compound  space group  theory  theoretical reach of empty surface states into the gap [eV]  theoretical reach of filled surface states into the gap [eV]  theoretical part of the gap that surface states fill [eV]
SnCa2O4  Fd-3m  a search for surface states (r2SCAN)  0.00  0.97  0.97